Cu2SSe (space group R3m) by r2SCAN meta-GGA -> unit cell volume (hexagonal axes) 650.9 Å³, number of atoms in the cell 36
LaZn (space group Pm-3m) by DFT (PBEsol) -> unit cell volume (2 atoms) 50.22 Å³
nickeline (AsNi) by r2SCAN meta-GGA -> cell volume (Z = 2) 56.36 Å³, volume per atom 14.09 Å³
Tl (space group Fm-3m) by SCAN -> unit cell volume 116.9 Å³, number of atoms in the cell 4, volume per atom 29.22 Å³
Nb3RuTa5 (space group Imm2) by r2SCAN meta-GGA -> unit-cell volume (18 atoms) 314.3 Å³
CdNaO2Tl (space group C2/m) by HSE06 hybrid DFT -> unit-cell volume 368.3 Å³, number of atoms in the cell 20
C4CaLi2MgN2 (space group Cm) by r2SCAN meta-GGA -> conventional cell volume (20 atoms) 233.4 Å³, volume per atom 11.67 Å³
AuGaTe2 (space group I-42d) by HSE06 hybrid DFT -> cell volume 480.0 Å³, number of formula units Z 4
PdHf2O5 (space group P-1) by r2SCAN meta-GGA -> conventional cell volume (Z = 8) 763.5 Å³, volume per atom 11.93 Å³
Cd3Nb2PSb3 (space group R3m) by r2SCAN meta-GGA -> unit cell volume (hexagonal axes, Z = 3) 726.8 Å³
AuMn2Ti3 (space group P-3m1) by r2SCAN meta-GGA -> unit cell volume (6 atoms) 95.46 Å³
AuCa2Pd4Sb3 (space group P-4m2) by r2SCAN meta-GGA -> conventional cell volume (Z = 1) 217.9 Å³
Ba2Cu12La5 (space group R-3m) by r2SCAN meta-GGA -> cell volume V (hexagonal axes) 1345 Å³, number of formula units Z 3
Hf2Si4TaW4Zr (space group Amm2) by HSE06 hybrid DFT -> unit cell volume 380.4 Å³, number of formula units Z 2, volume per atom 15.85 Å³
Ba2Cu2Se3 (space group Pnma) by r2SCAN meta-GGA -> unit cell volume (28 atoms) 713.2 Å³
AlCoCuTi (space group P4mm) by DFT (PBEsol) -> unit cell volume 50.62 Å³, number of atoms in the cell 4
Mo2N3Ta (space group Amm2) by HSE12s -> unit cell volume (Z = 2) 120.6 Å³
Si6Zr (space group Cmcm) by r2SCAN meta-GGA -> volume of the conventional unit cell 527.5 Å³, number of formula units Z 4
CaBe3O4 (space group Pca21) by r2SCAN meta-GGA -> cell volume V 278.7 Å³, number of atoms in the cell 32
GeN2Zn (space group P2_1/c) by PET-OMat-S+D3(BJ) (machine-learned potential) -> volume of the conventional unit cell 193.6 Å³, number of atoms in the cell 16
Al3GaS4Te2 (space group Cm) by DFT (PBEsol) -> volume of the unit cell 501.1 Å³, number of atoms in the cell 20
GaHSiSr (space group P3m1) by r2SCAN+D3(BJ) -> cell volume (4 atoms) 73.96 Å³
InAlSe2 (space group R-3m) by SevenNet-0 (machine-learned potential) -> unit cell volume (hexagonal axes) 284.2 Å³, number of atoms in the cell 12, volume per atom 23.68 Å³
AsB2Sb (space group Pmm2) by SevenNet-0+D3(BJ) (machine-learned potential) -> volume of the unit cell (Z = 3) 189.1 Å³
LaO6SrTaZn (space group F-43m) by r2SCAN meta-GGA -> cell volume (Z = 4) 510.8 Å³
CsS (space group P-6m2) by DFT-LDA -> cell volume V (4 atoms) 138.4 Å³
Al4GaIn2N8Sc (space group Cm) by PET-OMAD-S+D3(BJ) (machine-learned potential) -> volume of the conventional unit cell (32 atoms) 384.4 Å³
AsCo3P (space group P2_1/m) by r2SCAN+rVV10 -> unit-cell volume (Z = 2) 115.6 Å³
Fe2La3N6 (space group I4/mmm) by r2SCAN meta-GGA -> cell volume 295.9 Å³, number of formula units Z 2
AgMgO4V (space group R-3) by r2SCAN meta-GGA -> unit cell volume (hexagonal axes, Z = 6) 577.1 Å³
GeSnTe2 (space group P4/mmm) by MACE-MPA-0 (machine-learned potential) -> volume of the conventional unit cell 119.6 Å³, number of formula units Z 1
chalcopyrite P2SiZn by r2SCAN+rVV10 -> volume of the conventional unit cell 300.0 Å³, number of formula units Z 4